r²SCAN+rVV10 and HSE06 gives AmI2 (P2_1/c) a highest polar longitudinal frequency of 122 cm-1.
r²SCAN and HSE06 predicts that IrPtCaO6 (P-31c) has a highest polar longitudinal frequency of 674 cm-1.
r2SCAN predicts that Be2SiO4 (R-3) has a highest polar longitudinal frequency of 1122 cm-1.
r²SCAN+U and HSE06 gives LuV2O6 (P-1) a highest polar longitudinal frequency of 947 cm-1.
r2SCAN predicts that BaSi2O5 (Pnma) has a highest polar longitudinal frequency of 1175 cm-1.
PBEsol+U predicts that MnPS3 (C2/m) has a highest polar longitudinal frequency of 589 cm-1.
r2SCAN gives Al2O3 (Pna2_1) a highest polar longitudinal frequency of 952 cm-1.